We ran PET-OMAD-S+D3(BJ) (machine-learned potential) on N substituting for As (site 6 of 6) in In2Ga2PAs3 [Pm] (1 in 12) and found that its substitution energy is 0.92 eV. We ran vdW-DF3-opt2 on K substituting for Na in NaHf2N3 [P-3m1] (1 in 4) (remark: doubtful: it includes the strain energy of another functional's geometry) and found that its substitution energy is 0.59 eV. We ran BEEF-vdW on Sc substituting for Ge in A15 Nb3Ge [Pm-3n] (1 in 8) (remark: doubtful: it includes the strain energy of another functional's geometry) and found that its substitution energy is 1.34 eV. When a Hf_Bi center in Ba₂BiO₆Sc [Fm3̄m] (1-in-4 replacement) is calculated with SevenNet-0 (machine-learned potential), the substitution energy is -7.05 eV. When an Au_Pd center (site 2 of 2) in AlPd₂ [Pnma] (1-in-16 replacement) is calculated with HSE06 (remark: doubtful: it includes the strain energy of another functional's geometry), the substitution energy is 0.76 eV. When a Si_Ga center (site 4 of 4) in ordered In₀.₁₂₅Ga₀.₅Al₀.₃₇₅As [Pm] (1-in-16 replacement) is calculated with PBEsol (remark: doubtful), the substitution energy is 1.08 eV. When Sc substituting for Zr in Hf2ZrRhAu2Al3 [Amm2] (1 in 4) is calculated with PBEsol, the substitution energy is -0.11 eV. When a Zn_Al center in Al₁₂W [Im3̄] (1-in-24 replacement) is calculated with HSE06, the substitution energy is 0.44 eV.